Compound, Space group, Case, Method, Remark, Result, experiment
LiFe3Ni3SiP3, P-6m2, -, PBEsol+DMFT at 600 K with a fixed double counting, -, relative DMFT spectral weight of the magnetic ions at the poorer gap edge (taken as 0 for no gap or a gap set by a wide band) 0.00 %, -
NaTeI4, I-4m2, -, r2SCAN+rVV10, -, Bader volume averaged over Na sites 9.5 Å³; Bader volume averaged over Te sites 26.7 Å³; Bader volume averaged over I sites 48.9 Å³, -
CsErZnSe3, Cmcm, -, r2SCAN+rVV10, 4f levels left out, E_hull 0.0 meV/atom; density 5.73 g/cm3, "density 5.66 g/cm³ (orthorhombic, 153 K, calculated from lattice parameters)"
MnRhTeO6, P-31c, -, r2SCAN+U, -, Fermi-level density of states g(E_F) in the presence of SOC 0.34 per eV per atom, -
Mn4AuS8, F-43m, -, r2SCAN, -, Fermi-level density of states g(E_F) in the presence of SOC 0.35 per eV per atom, -
MoNi2Ga, P4/mmm, -, r2SCAN, -, density 9.485 g/cm3; average distance from each atom to its closest neighbor 2.522 Å; unit-cell edge length a 2.677 Å; unit-cell parameter c 6.914 Å; mean bond length between the Ga site and its 12 nearest neighbours 2.545 Å, -
SrAu2Ge2, I4/mmm, "(103) slab, terminated by Au over Ge", r2SCAN, -, outward displacement of the outermost Au atoms relative to the slab centre -0.38 Å, -
Na2Ag3Cl8, C2/m, -, r2SCAN+rVV10, -, mean net atomic charge of Na from Bader analysis 0.89 e; mean net atomic charge of Ag from Bader analysis 0.84 e; mean net atomic charge of Cl from Bader analysis -0.54 e, -
La2CuRuO6, C2/m, -, PBEsol+U, without LO-TO splitting, top zone-centre optical mode 664 cm-1, -
Sr2MgIr4Sb3, P-4m2, "neutral interstitial Mg (Mg_i), 30-atom supercell, elemental reference states", HSE06, doubtful: it includes the strain energy of another functional's geometry, defect formation energy 2.23 eV, -
NF3, P-1, -, HSE06, -, calculated VBM–CBM gap 8.85 eV, -
CaPuI6, R-3, -, r2SCAN+rVV10, -, E_hull 58 meV/atom; cohesive energy (E_coh) 3.17 eV/atom; density 5.21 g/cm3; E_form (SOC) -1.343 eV/atom, -
Ba2AuSnSe5, Cmc2_1, -, r2SCAN+rVV10, -, EFG V_zz (Sn) -6.79 ×10²¹ V/m²; η_Q(Sn) 0.34, -
Tl2AgCaCl5, Cmc21, -, r2SCAN + spin-orbit coupling, -, hole-band spin splitting 88 meV; α (VB spin splitting) 0.61 eV Å; spin splitting Δ_CB 24 meV, -
ZrAuIn, F-43m, C on In's site, r2SCAN with HSE06 band edges, -, trap level E_t − E_v (+/0) 0.33 eV; trap depth E_c − E_t (+/0) 0.35 eV; trap level E_t − E_v (0/−) 0.40 eV; trap depth E_c − E_t (0/−) 0.28 eV; trap level E_t − E_v (−/2−) 0.59 eV; trap depth E_c − E_t (−/2−) 0.09 eV, -
BaAlSi, P6_3/mmc, -, r2SCAN, -, color coordinate L* 67; CIE a* -1; colour coordinate b* 0.00; chroma C* 1, -
Ga(111)/NaScO2(10-14) stack, -, -, r2SCAN+rVV10, -, shortest interfacial contact distance 1.99 Å; interface dipole potential 2.27 eV, -
Rb2FeP2O6, C2/m, -, HSE06, -, calculated VBM–CBM gap 4.16 eV, -
Mn5Ru, Cmmm, -, r2SCAN, -, net magnetization 0.00 μB/atom, -
MnSiF6, R-3, -, r2SCAN, -, density 3.43 g/cm3; ΔE vs. competing phases -51 meV/atom; cohesive energy (E_coh) 4.89 eV/atom, -
AgMg2AlTe4, I-42m, "neutral Al monovacancy (V_Al), Al-rich", r2SCAN+rVV10, -, formation energy before relaxation 4.25 eV; total moment difference (final − initial) 1 μB, -
MnGa2TeO8, Cmmm, -, r2SCAN + spin-orbit coupling, -, magneto-crystalline anisotropy energy density K_MCA 0.13 MJ/m³; E_MAE 0.10 meV per magnetic atom, -
layered boron nitride-structured BN(0001) covered by Re(0001), -, -, r2SCAN+rVV10, this method failed its lab check, interfacial work of separation 0.58 J m⁻²; W_ad (capped at 2γ_metal) 0.58 J m⁻²; contact angle θ 145 deg, -
CaRuAl4, Pmma, -, r2SCAN, -, E_f -0.48 eV/atom, -